DFT results

formula, space group, case, theory, plasma energy of the conductivity under 0.5 eV by DMFT [eV]
IrVO5, C2/c, "double counting: following, kelvin: 600, wavelength: 365", "r2SCAN+DMFT at 600 K with no U on the anions, paramagnetic, from the conductivity under 0.5 eV", 3.04